Simulation summary

r²SCAN predicts that potassium thioantimonate [Cmc2$_1$] (remark: signs depend on the cell's orientation) has a second-harmonic coefficient (d31) of 11.8 pm/V, a second-harmonic coefficient (d32) of -8.85 pm/V and a second-harmonic coefficient (d33) of 1.74 pm/V. r²SCAN gives FrHgF$_4$ [C2/c] a distance to the next valence band of its spin of 0.00 eV. r²SCAN with HSE06 band edges gives Co on Ca's site in SrCaO2 [I41/amd] a zero phonon line (electron capture at charge +1) of 3.02 eV, a relaxation energy (electron capture at charge +1) of 1.28 eV, a mean phonon energy (electron capture at charge +1) of 59 meV, a lower bound on the Huang Rhys factor (electron capture at charge +1) of 21.7, a classical barrier to nonradiative capture (electron capture at charge +1) of 0.59 eV and an emission peak if radiative (electron capture at charge +1) of 1.74 eV. HSE06 predicts that the CdSnWO$_6$ (100) surface [P4$_2$nm] (7.3 Å film) has a mean distance to the nearest neighbour of 1.905 Å, a distance between the film's outermost nuclei of 7.486 Å and a shortest distance between two atoms of 1.762 Å. r²SCAN gives Mn$_5$SiB$_2$ [I4/mcm] a resistivity times mean free path along worst axis of 19.7 ×10⁻¹⁶ Ω m² and a spin polarisation of current of -9 %. r²SCAN predicts that 4H-GaN [P63mc] has a shear modulus of 114 GPa and a Young's modulus of 286 GPa. In the lab, GaN (wurtzite, P63mc) shows a shear modulus of 121 GPa (single crystal, indentation) and a Young's modulus of 287 GPa. r²SCAN+rVV10 gives I41/a HfGeO4(112) on F-43m AlSb(110) a work of separation of 1.16 J/m², a shortest distance across of 1.77 Å and an interface dipole of 0.0318 eV. r²SCAN+rVV10 with HSE06 band edges predicts that ZrO$_2$(110) [Fm-3m] on InGaSb$_2$(112) [P-4m2] [zincblende (110)] has a valence offset (film less substrate) of -3.58 eV and a conduction offset (film less substrate) of 1.30 eV. HSE12s predicts that Zr$_3$C$_2$N [P-3m1] has a density of states within about 0.2 eV of the Fermi level of 0.142 states/eV per atom. r²SCAN predicts that Y3CoGa5 [P-62m] has an interband ε2 (0.5 eV) of 40, an interband ε2 (0.75 eV) of 29, an interband ε2 (1 eV) of 29, an interband ε2 (1.25 eV) of 20, an interband ε2 (1.5 eV) of 22 and an interband ε2 (2 eV) of 25. r²SCAN gives Sr2PtZn6 [P-3m1] a resistivity times mean free path along worst axis of 18.2 ×10⁻¹⁶ Ω m². r²SCAN gives gamma-lithium iodate a mean Bader basin volume (Li) of 3.0 Å³, a mean Bader basin volume (I) of 18.3 Å³ and a mean Bader basin volume (O) of 16.6 Å³. r²SCAN predicts that Sr$_2$Au$_5$Al$_3$ [Ibam] has a plasma frequency of 3.88 eV, a rms Fermi velocity of 5.79 ×10⁵ m/s, a resistivity times mean free path of 20.5 ×10⁻¹⁶ Ω m², a lowest plasma frequency of 3.53 eV, a highest plasma frequency of 4.32 eV and a resistivity times mean free path along best axis of 16.4 ×10⁻¹⁶ Ω m². r²SCAN predicts that YCu$_2$F$_8$ [I422] has a states at the Fermi level of 0.59 per eV per atom. r²SCAN+rVV10 predicts that Ba$_4$AgBi$_8$ [Pmm2] has a states at the Fermi level per eV per atom of its element (Ba 5d) of 0.16, a states at the Fermi level per eV per atom of its element (Ag 4d) of 0.057, a states at the Fermi level per eV per atom of its element (Bi 6s) of 0.022 and a states at the Fermi level per eV per atom of its element (Bi 6p) of 0.36. r²SCAN predicts that rock-salt tin monoselenide has a net magnetic moment of 0.00 μB/atom. r²SCAN gives a self-trapped electron in AgMgInF6 [P42nm] (remark: no self-trapped carrier was found) a trapping energy of 0.00 eV. r²SCAN+rVV10 predicts that the Cu(110) [Fm-3m]/Rb$_2$TeCl$_6$(111) [Fm-3m] interface, fit 3 (remark: this method failed a lab check: work of separation) has a work of separation of 0.978 J/m². r²SCAN predicts that MgRh$_2$In [P4/mmm] has a mean Bader basin volume (Mg) of 5.2 Å³, a mean Bader basin volume (Rh) of 20.9 Å³ and a mean Bader basin volume (In) of 15.3 Å³. SevenNet-0 (machine-learned potential) predicts that Nb2Pd2Pt [Cmcm] has a shear modulus (Hill average) of 23.60 GPa, a Young's modulus (Hill average) of 67.58 GPa, a highest zone-centre vibration of the computed cell of 164.2 cm⁻¹, a Poisson's ratio (Hill average) of 0.432, a longitudinal speed of sound in a polycrystal of 4.064 km/s and a transverse speed of sound in a polycrystal of 1.408 km/s. PET-OMat-S (machine-learned potential) gives ZrPt$_2$Ge$_3$ [Pm] (remark: doubtful: it relaxed to a cell whose proportions differ from the given one's by over 8%) a volume of 19.7 Å³/atom. r²SCAN+rVV10 with HSE06 band edges predicts that the TiO$_2$(110) (brookite structure)–Au(001) interface has an electron barrier of 0.51 eV. In experiments on Au on TiO2, the Schottky barrier for electrons is 1.1 eV (approximate). r²SCAN predicts that NaPd(SO$_4$)$_2$ [C2/m] has a net magnetic moment of 0.00 μB/atom. r²SCAN gives Zr$_4$PdAg [P4/mmm] a density of states within about 0.4 eV of the Fermi level of 0.578 states/eV per atom.